First-principles data

HSE06 + spin-orbit coupling gives the junction between In$_{0.1875}$Al$_{0.8125}$P and In$_{0.375}$Al$_{0.625}$P, strained to GaAs (001) a conduction band offset of In$_{0.375}$Al$_{0.625}$P with respect to In$_{0.1875}$Al$_{0.8125}$P of 0.154 eV, a valence band offset of In$_{0.1875}$Al$_{0.8125}$P with respect to In$_{0.375}$Al$_{0.625}$P of -0.052 eV, a calculated band gap E$_g$ of In$_{0.1875}$Al$_{0.8125}$P of 2.039 eV and a calculated band gap E$_g$ of In$_{0.375}$Al$_{0.625}$P of 2.141 eV.
HSE06 + spin-orbit coupling gives the junction between In$_{0.4375}$Ga$_{0.5625}$As and In$_{0.5625}$Ga$_{0.4375}$As$_{0.75}$P$_{0.25}$, strained to GaAs (110) a conduction band offset of In$_{0.5625}$Ga$_{0.4375}$As$_{0.75}$P$_{0.25}$ with respect to In$_{0.4375}$Ga$_{0.5625}$As of 0.057 eV, a valence band offset of In$_{0.4375}$Ga$_{0.5625}$As with respect to In$_{0.5625}$Ga$_{0.4375}$As$_{0.75}$P$_{0.25}$ of 0.088 eV, a calculated band gap E$_g$ of In$_{0.4375}$Ga$_{0.5625}$As of 0.804 eV and a calculated band gap E$_g$ of In$_{0.5625}$Ga$_{0.4375}$As$_{0.75}$P$_{0.25}$ of 0.948 eV.
HSE06 + spin-orbit coupling predicts that the junction between In$_{0.8125}$Al$_{0.1875}$As and InAs$_{0.625}$P$_{0.375}$, strained to InAs (001) has a conduction band offset of InAs$_{0.625}$P$_{0.375}$ with respect to In$_{0.8125}$Al$_{0.1875}$As of -0.070 eV, a valence band offset of In$_{0.8125}$Al$_{0.1875}$As with respect to InAs$_{0.625}$P$_{0.375}$ of 0.038 eV, a calculated band gap E$_g$ of In$_{0.8125}$Al$_{0.1875}$As of 0.589 eV and a calculated band gap E$_g$ of InAs$_{0.625}$P$_{0.375}$ of 0.558 eV.
HSE06 + spin-orbit coupling predicts that the junction between In$_{0.1875}$Al$_{0.75}$Ga$_{0.0625}$N and In$_{0.0625}$Al$_{0.625}$Ga$_{0.3125}$N, strained to GaN (0001) has a conduction band offset of In$_{0.0625}$Al$_{0.625}$Ga$_{0.3125}$N with respect to In$_{0.1875}$Al$_{0.75}$Ga$_{0.0625}$N of 0.227 eV, a calculated band gap E$_g$ of In$_{0.1875}$Al$_{0.75}$Ga$_{0.0625}$N of 3.937 eV and a calculated band gap E$_g$ of In$_{0.0625}$Al$_{0.625}$Ga$_{0.3125}$N of 4.174 eV.
HSE06 + spin-orbit coupling gives the junction between Zn$_{0.3125}$Cd$_{0.6875}$Se and Cd$_{0.6875}$Mg$_{0.3125}$S$_{0.375}$Se$_{0.625}$, strained to InP (001) a conduction band offset of Cd$_{0.6875}$Mg$_{0.3125}$S$_{0.375}$Se$_{0.625}$ with respect to Zn$_{0.3125}$Cd$_{0.6875}$Se of 0.191 eV, a valence band offset of Zn$_{0.3125}$Cd$_{0.6875}$Se with respect to Cd$_{0.6875}$Mg$_{0.3125}$S$_{0.375}$Se$_{0.625}$ of 0.399 eV, a calculated band gap E$_g$ of Zn$_{0.3125}$Cd$_{0.6875}$Se of 1.56 eV and a calculated band gap E$_g$ of Cd$_{0.6875}$Mg$_{0.3125}$S$_{0.375}$Se$_{0.625}$ of 2.15 eV.
HSE06 + spin-orbit coupling predicts that the junction between In$_{0.875}$Ga$_{0.125}$As and In$_{0.25}$Al$_{0.75}$As$_{0.75}$Sb$_{0.25}$, strained to In$_{0.375}$Al$_{0.625}$As (001) has a conduction band offset of In$_{0.25}$Al$_{0.75}$As$_{0.75}$Sb$_{0.25}$ with respect to In$_{0.875}$Ga$_{0.125}$As of 1.06 eV, a valence band offset of In$_{0.875}$Ga$_{0.125}$As with respect to In$_{0.25}$Al$_{0.75}$As$_{0.75}$Sb$_{0.25}$ of 0.159 eV, a calculated band gap E$_g$ of In$_{0.875}$Ga$_{0.125}$As of 0.376 eV and a calculated band gap E$_g$ of In$_{0.25}$Al$_{0.75}$As$_{0.75}$Sb$_{0.25}$ of 1.60 eV.
HSE06 + spin-orbit coupling predicts that In0.1875Al0.8125P/AlAs0.9375P0.0625 on GaAs(001) has a conduction band offset of AlAs$_{0.9375}$P$_{0.0625}$ with respect to In$_{0.1875}$Al$_{0.8125}$P of 0.227 eV, a valence band offset of In$_{0.1875}$Al$_{0.8125}$P with respect to AlAs$_{0.9375}$P$_{0.0625}$ of -0.279 eV, a calculated band gap E$_g$ of In$_{0.1875}$Al$_{0.8125}$P of 2.039 eV and a calculated band gap E$_g$ of AlAs$_{0.9375}$P$_{0.0625}$ of 1.987 eV.
HSE06 + spin-orbit coupling predicts that In0.4375Al0.5625As0.5Sb0.5/InAs on GaSb(110) has a conduction band offset of InAs with respect to In$_{0.4375}$Al$_{0.5625}$As$_{0.5}$Sb$_{0.5}$ of -0.938 eV, a valence band offset of In$_{0.4375}$Al$_{0.5625}$As$_{0.5}$Sb$_{0.5}$ with respect to InAs of 0.113 eV, a calculated band gap E$_g$ of In$_{0.4375}$Al$_{0.5625}$As$_{0.5}$Sb$_{0.5}$ of 1.08 eV and a calculated band gap E$_g$ of InAs of 0.253 eV.
HSE06 + spin-orbit coupling predicts that the junction between InP and In$_{0.75}$Al$_{0.25}$As, strained to InAs$_{0.125}$P$_{0.875}$ (001) has a conduction band offset of In$_{0.75}$Al$_{0.25}$As with respect to InP of -0.125 eV, a valence band offset of InP with respect to In$_{0.75}$Al$_{0.25}$As of -0.346 eV, a calculated band gap E$_g$ of InP of 1.343 eV and a calculated band gap E$_g$ of In$_{0.75}$Al$_{0.25}$As of 0.872 eV.
HSE06 + spin-orbit coupling gives Si0.875Sn0.125/Ge on Ge(001) a conduction band offset of Ge with respect to Si$_{0.875}$Sn$_{0.125}$ of 0.484 eV and a calculated band gap E$_g$ of Ge of 0.716 eV.
HSE06 + spin-orbit coupling gives In0.6875Al0.3125As0.0625Sb0.9375/In0.5Al0.5Sb on In0.5Al0.5Sb(001) a conduction band offset of In$_{0.5}$Al$_{0.5}$Sb with respect to In$_{0.6875}$Al$_{0.3125}$As$_{0.0625}$Sb$_{0.9375}$ of 0.306 eV, a valence band offset of In$_{0.6875}$Al$_{0.3125}$As$_{0.0625}$Sb$_{0.9375}$ with respect to In$_{0.5}$Al$_{0.5}$Sb of 0.102 eV, a calculated band gap E$_g$ of In$_{0.6875}$Al$_{0.3125}$As$_{0.0625}$Sb$_{0.9375}$ of 0.599 eV and a calculated band gap E$_g$ of In$_{0.5}$Al$_{0.5}$Sb of 1.007 eV.
HSE06 + spin-orbit coupling gives the junction between Zn$_{0.5625}$Cd$_{0.4375}$Se and Zn$_{0.4375}$Cd$_{0.3125}$Mg$_{0.25}$S$_{0.1875}$Se$_{0.8125}$, strained to Zn$_{0.625}$Cd$_{0.375}$Se (001) a conduction band offset of Zn$_{0.4375}$Cd$_{0.3125}$Mg$_{0.25}$S$_{0.1875}$Se$_{0.8125}$ with respect to Zn$_{0.5625}$Cd$_{0.4375}$Se of 0.214 eV, a valence band offset of Zn$_{0.5625}$Cd$_{0.4375}$Se with respect to Zn$_{0.4375}$Cd$_{0.3125}$Mg$_{0.25}$S$_{0.1875}$Se$_{0.8125}$ of 0.295 eV, a calculated band gap E$_g$ of Zn$_{0.5625}$Cd$_{0.4375}$Se of 1.80 eV and a calculated band gap E$_g$ of Zn$_{0.4375}$Cd$_{0.3125}$Mg$_{0.25}$S$_{0.1875}$Se$_{0.8125}$ of 2.31 eV.
HSE06 + spin-orbit coupling predicts that the junction between CdS and Hg$_{0.4375}$Cd$_{0.5625}$S, strained to InP (110) has a conduction band offset of Hg$_{0.4375}$Cd$_{0.5625}$S with respect to CdS of -0.513 eV, a valence band offset of CdS with respect to Hg$_{0.4375}$Cd$_{0.5625}$S of -0.305 eV, a calculated band gap E$_g$ of CdS of 2.087 eV and a calculated band gap E$_g$ of Hg$_{0.4375}$Cd$_{0.5625}$S of 1.268 eV.
a dielectric-dependent hybrid + spin-orbit coupling predicts that the junction between β-In$_{0.25}$Ga$_{1.75}$O$_3$ and β-Al$_{0.25}$Ga$_{1.75}$O$_3$, strained to β-Ga$_2$O$_3$ ($\bar{2}$01) has a conduction band offset of β-Al$_{0.25}$Ga$_{1.75}$O$_3$ with respect to β-In$_{0.25}$Ga$_{1.75}$O$_3$ of 0.208 eV, a calculated band gap E$_g$ of β-In$_{0.25}$Ga$_{1.75}$O$_3$ of 4.87 eV and a calculated band gap E$_g$ of β-Al$_{0.25}$Ga$_{1.75}$O$_3$ of 5.25 eV.
HSE06 + spin-orbit coupling gives the junction between Si$_{0.96875}$Ge$_{0.03125}$ and Si$_{0.0625}$Ge$_{0.9375}$, strained to Si (110) a conduction band offset of Si$_{0.0625}$Ge$_{0.9375}$ with respect to Si$_{0.96875}$Ge$_{0.03125}$ of 0.133 eV, a valence band offset of Si$_{0.96875}$Ge$_{0.03125}$ with respect to Si$_{0.0625}$Ge$_{0.9375}$ of -0.971 eV, a calculated band gap E$_g$ of Si$_{0.96875}$Ge$_{0.03125}$ of 1.09 eV and a calculated band gap E$_g$ of Si$_{0.0625}$Ge$_{0.9375}$ of 0.257 eV.
HSE06 + spin-orbit coupling predicts that the junction between In$_{0.25}$Ga$_{0.75}$As$_{0.1875}$Sb$_{0.8125}$ and In$_{0.4375}$Ga$_{0.5625}$Sb, strained to GaSb (001) has a conduction band offset of In$_{0.4375}$Ga$_{0.5625}$Sb with respect to In$_{0.25}$Ga$_{0.75}$As$_{0.1875}$Sb$_{0.8125}$ of 0.173 eV, a valence band offset of In$_{0.25}$Ga$_{0.75}$As$_{0.1875}$Sb$_{0.8125}$ with respect to In$_{0.4375}$Ga$_{0.5625}$Sb of -0.182 eV, a calculated band gap E$_g$ of In$_{0.25}$Ga$_{0.75}$As$_{0.1875}$Sb$_{0.8125}$ of 0.335 eV and a calculated band gap E$_g$ of In$_{0.4375}$Ga$_{0.5625}$Sb of 0.326 eV.
HSE06 + spin-orbit coupling predicts that the junction between MgTe and CdTe, strained to MgTe (001) has a conduction band offset of CdTe with respect to MgTe of -1.01 eV, a valence band offset of MgTe with respect to CdTe of -0.731 eV, a calculated band gap E$_g$ of MgTe of 3.00 eV and a calculated band gap E$_g$ of CdTe of 1.26 eV.
HSE06 + spin-orbit coupling gives InAs0.3125P0.6875/InAs0.5P0.5 on GaAs0.25Sb0.75(001) a conduction band offset of InAs$_{0.5}$P$_{0.5}$ with respect to InAs$_{0.3125}$P$_{0.6875}$ of -0.080 eV, a valence band offset of InAs$_{0.3125}$P$_{0.6875}$ with respect to InAs$_{0.5}$P$_{0.5}$ of -0.056 eV, a calculated band gap E$_g$ of InAs$_{0.3125}$P$_{0.6875}$ of 0.937 eV and a calculated band gap E$_g$ of InAs$_{0.5}$P$_{0.5}$ of 0.801 eV.
a dielectric-dependent hybrid + spin-orbit coupling gives the junction between La$_{0.5}$Bi$_{0.5}$ScO$_3$ and Ba$_{0.5}$Sr$_{0.5}$TiO$_3$, strained to Ba$_{0.5}$Sr$_{0.5}$TiO$_3$ (001) (remark: this method failed a lab check: barrier for electrons) a conduction band offset of Ba$_{0.5}$Sr$_{0.5}$TiO$_3$ with respect to La$_{0.5}$Bi$_{0.5}$ScO$_3$ of -1.18 eV.
HSE06 + spin-orbit coupling gives the junction between Zn$_{0.0625}$Cd$_{0.9375}$Se and Hg$_{0.1875}$Cd$_{0.125}$Mg$_{0.6875}$Se, strained to Zn$_{0.5625}$Cd$_{0.4375}$Se (001) a conduction band offset of Hg$_{0.1875}$Cd$_{0.125}$Mg$_{0.6875}$Se with respect to Zn$_{0.0625}$Cd$_{0.9375}$Se of 0.471 eV, a valence band offset of Zn$_{0.0625}$Cd$_{0.9375}$Se with respect to Hg$_{0.1875}$Cd$_{0.125}$Mg$_{0.6875}$Se of 0.383 eV, a calculated band gap E$_g$ of Zn$_{0.0625}$Cd$_{0.9375}$Se of 1.34 eV and a calculated band gap E$_g$ of Hg$_{0.1875}$Cd$_{0.125}$Mg$_{0.6875}$Se of 2.20 eV.
a dielectric-dependent hybrid + spin-orbit coupling predicts that β-Al1.25Ga0.75O3/β-Al1.5In0.5O3 on β-Ga2O3(010) has a conduction band offset of β-Al$_{1.5}$In$_{0.5}$O$_3$ with respect to β-Al$_{1.25}$Ga$_{0.75}$O$_3$ of -0.469 eV, a calculated band gap E$_g$ of β-Al$_{1.25}$Ga$_{0.75}$O$_3$ of 6.367 eV and a calculated band gap E$_g$ of β-Al$_{1.5}$In$_{0.5}$O$_3$ of 6.079 eV.
a dielectric-dependent hybrid + spin-orbit coupling gives the junction between KNbO$_3$ and La$_{0.5}$Bi$_{0.5}$LuO$_3$, strained to PbSnO$_3$ (001) (remark: this method failed a lab check: barrier for electrons) a conduction band offset of La$_{0.5}$Bi$_{0.5}$LuO$_3$ with respect to KNbO$_3$ of 1.78 eV.
HSE06 + spin-orbit coupling predicts that the junction between In$_{0.6875}$Al$_{0.0625}$Ga$_{0.25}$As and In$_{0.625}$Al$_{0.125}$Ga$_{0.25}$As, strained to InP (001) has a conduction band offset of In$_{0.625}$Al$_{0.125}$Ga$_{0.25}$As with respect to In$_{0.6875}$Al$_{0.0625}$Ga$_{0.25}$As of 0.0794 eV, a valence band offset of In$_{0.6875}$Al$_{0.0625}$Ga$_{0.25}$As with respect to In$_{0.625}$Al$_{0.125}$Ga$_{0.25}$As of 0.0512 eV, a calculated band gap E$_g$ of In$_{0.6875}$Al$_{0.0625}$Ga$_{0.25}$As of 0.578 eV and a calculated band gap E$_g$ of In$_{0.625}$Al$_{0.125}$Ga$_{0.25}$As of 0.709 eV.
HSE06 + spin-orbit coupling predicts that the junction between AlAs$_{0.1875}$P$_{0.8125}$ and Al$_{0.0625}$Ga$_{0.9375}$P, strained to GaP (001) has a conduction band offset of Al$_{0.0625}$Ga$_{0.9375}$P with respect to AlAs$_{0.1875}$P$_{0.8125}$ of 0.583 eV, a valence band offset of AlAs$_{0.1875}$P$_{0.8125}$ with respect to Al$_{0.0625}$Ga$_{0.9375}$P of -0.387 eV, a calculated band gap E$_g$ of AlAs$_{0.1875}$P$_{0.8125}$ of 2.029 eV and a calculated band gap E$_g$ of Al$_{0.0625}$Ga$_{0.9375}$P of 2.225 eV.